Simulation summary

Crystal	Symmetry	Theory	Remark	Magnetic moment [μB per formula unit]
orthorhombic B₄Mo₃Ti₃	Amm2, No. 38	r2SCAN meta-GGA	-	0.00
orthorhombic K₃Se₄Ta	Pmn2₁, No. 31	r²SCAN+rVV10	-	0.00
orthorhombic GeIr₂O₆	Pbcn, No. 60	r2SCAN meta-GGA	-	0.00
monoclinic Ni₃Rh₂Se₈	C2/m, No. 12	r2SCAN meta-GGA	-	0.00
monoclinic HfLi₂N₃Sc	P2₁/c, No. 14	r2SCAN meta-GGA	-	0.00
tetragonal AgCdClS	P4̄m2, No. 115	HSE06+D3	-	0.00
orthorhombic Ca₂HfS₄	Cmmm, No. 65	r²SCAN+rVV10	-	0.00
Mo36N19	C2/m	r2SCAN meta-GGA	-	0.00
orthorhombic AuNd₂Si₃	Imm2, No. 44	r2SCAN meta-GGA	4f moments left out	0.00
Co2GaF7	C2221	r²SCAN+U	-	0.00
rhombohedral F₆HfMn	R3̄, No. 148	r2SCAN meta-GGA	-	0.00
orthorhombic CdCl₃FeO	Cmcm, No. 63	r²SCAN+U	-	0.00
tetragonal In₂Ru₃Sb₅	I4/mmm, No. 139	r²SCAN+rVV10	-	0.00
rhombohedral CdCsS₃Y	R3m, No. 160	r2SCAN meta-GGA	-	0.00
triclinic Ba₃O₈Ti₂Y	P1̄, No. 2	r²SCAN+U	-	0.00
cubic IrMnSn	F4̄3m, No. 216	vdW-DF2	in its own antiferromagnetic order	0.00